Compound  Symmetry  Method  Result
CoAlSi  F$\bar{4}$3m, cubic  r2SCAN  unscreened Drude ħω_p 6.81 eV; energy of the lowest-lying plasmon 2.89 eV; optical transparency window width ΔE above the plasmon 0.00 eV; plasmonic quality factor −ε$_1$/ε$_2$ at 633 nm 0.77; solar absorptance at zero transmittance 34 %; luminous transmittance of a 10 nm thick film 38 %
SrAgGe2  P21/m  r2SCAN  unscreened Drude ħω_p 3.33 eV; lowest principal unscreened plasma frequency 2.00 eV; energy of the lowest-lying plasmon 12.64 eV; solar absorptance at zero transmittance 53 %; luminous transmittance of a 10 nm thick film 27 %; width of the hyperbolic region 0.14 eV